Calculations on a-SiO₁.₄₅N₀.₃₆ with r2SCAN+rVV10 (remark: a learned potential made the glass; this method failed its lab check; its conductivities tend to be low) yield a thermal conductivity (Allen-Feldman, 600 K) of 1.23 W m-1 K-1.

With r2SCAN+rVV10, we obtain for a-SiO₂-Bi₂O₃-HfO₂ (24.2 mol% Bi₂O₃ and 13.7 mol% HfO₂, balance SiO₂) (remark: a learned potential made the glass; this method failed its lab check; its conductivities tend to be low) a thermal conductivity (Allen-Feldman, 100 K) of 0.289 W m-1 K-1, a thermal conductivity (Allen-Feldman, 150 K) of 0.375 W m-1 K-1, a thermal conductivity (Allen-Feldman, 200 K) of 0.435 W m-1 K-1, a thermal conductivity (Allen-Feldman, 250 K) of 0.479 W m-1 K-1, a thermal conductivity (Allen-Feldman, 400 K) of 0.555 W m-1 K-1 and a thermal conductivity (Allen-Feldman, 500 K) of 0.582 W m-1 K-1.

Calculations on a-Y₀.₁₈₁₈Si₀.₁₈₁₈O₀.₆₃₆₄ with r2SCAN+rVV10 (remark: a learned potential made the glass; this method failed its lab check; its conductivities tend to be low) yield a thermal conductivity (Allen-Feldman, 100 K) of 0.412 W m-1 K-1, a thermal conductivity (Allen-Feldman, 150 K) of 0.549 W m-1 K-1, a thermal conductivity (Allen-Feldman, 200 K) of 0.640 W m-1 K-1, a thermal conductivity (Allen-Feldman, 250 K) of 0.703 W m-1 K-1, a thermal conductivity (Allen-Feldman, 400 K) of 0.810 W m-1 K-1 and a thermal conductivity (Allen-Feldman, 500 K) of 0.847 W m-1 K-1.

With r2SCAN+rVV10, we obtain for a-Se₆₀As₂₅Te₁₅ (remark: a learned potential made the glass; this method failed its lab check; its conductivities tend to be low) a thermal conductivity (Allen-Feldman, 100 K) of 0.133 W m-1 K-1, a thermal conductivity (Allen-Feldman, 150 K) of 0.139 W m-1 K-1, a thermal conductivity (Allen-Feldman, 200 K) of 0.142 W m-1 K-1, a thermal conductivity (Allen-Feldman, 250 K) of 0.143 W m-1 K-1, a thermal conductivity (Allen-Feldman, 400 K) of 0.145 W m-1 K-1 and a thermal conductivity (Allen-Feldman, 500 K) of 0.145 W m-1 K-1.

Calculations on a-Se₇₆S₁₄Ge₁₀ with r2SCAN+rVV10 (remark: a learned potential made the glass; this method failed its lab check; its conductivities tend to be low) yield a thermal conductivity (Allen-Feldman, 100 K) of 0.118 W m-1 K-1, a thermal conductivity (Allen-Feldman, 150 K) of 0.124 W m-1 K-1, a thermal conductivity (Allen-Feldman, 200 K) of 0.126 W m-1 K-1, a thermal conductivity (Allen-Feldman, 250 K) of 0.127 W m-1 K-1, a thermal conductivity (Allen-Feldman, 400 K) of 0.128 W m-1 K-1 and a thermal conductivity (Allen-Feldman, 500 K) of 0.128 W m-1 K-1.

With r2SCAN+rVV10, we obtain for a-ZnO-In₂O₃-Al₂O₃ (26.2 mol% In₂O₃ and 8.1 mol% Al₂O₃, balance ZnO) (remark: a learned potential made the glass; this method failed its lab check; its conductivities tend to be low) a thermal conductivity (Allen-Feldman, 100 K) of 0.421 W m-1 K-1, a thermal conductivity (Allen-Feldman, 150 K) of 0.546 W m-1 K-1, a thermal conductivity (Allen-Feldman, 200 K) of 0.632 W m-1 K-1, a thermal conductivity (Allen-Feldman, 250 K) of 0.691 W m-1 K-1, a thermal conductivity (Allen-Feldman, 400 K) of 0.779 W m-1 K-1 and a thermal conductivity (Allen-Feldman, 500 K) of 0.805 W m-1 K-1.

Calculations on amorphous Si86Ge14 oxide with r2SCAN+rVV10 (remark: a learned potential made the glass; this method failed its lab check; its conductivities tend to be low) yield a thermal conductivity (Allen-Feldman, 100 K) of 0.453 W m-1 K-1, a thermal conductivity (Allen-Feldman, 150 K) of 0.615 W m-1 K-1, a thermal conductivity (Allen-Feldman, 200 K) of 0.723 W m-1 K-1, a thermal conductivity (Allen-Feldman, 250 K) of 0.800 W m-1 K-1, a thermal conductivity (Allen-Feldman, 400 K) of 0.938 W m-1 K-1 and a thermal conductivity (Allen-Feldman, 500 K) of 0.988 W m-1 K-1.

Calculations on amorphous Ta74Te26 oxide with r2SCAN+rVV10 (remark: a learned potential made the glass; this method failed its lab check; its conductivities tend to be low) yield a thermal conductivity (Allen-Feldman, 600 K) of 0.701 W m-1 K-1.